Ag₂HgSiTe₂Se₂ in C2, #5
functional: Boltzmann equation in r2SCAN+rVV10
r2SCAN+vdW average phonon linewidth-to-frequency ratio at 300 K: 13.1 %

lanthanum magnesium titanate in P2₁/c, #14, holes
functional: HSE06 + SOC
Seebeck coefficient (1e+18 cm⁻³ doping, 300 K): 625 uV/K
Seebeck coefficient (1e+19 cm⁻³ doping, 300 K): 428 uV/K
Seebeck coefficient (1e+20 cm⁻³ doping, 300 K): 244 uV/K
Seebeck coefficient (1e+21 cm⁻³ doping, 300 K): 118 uV/K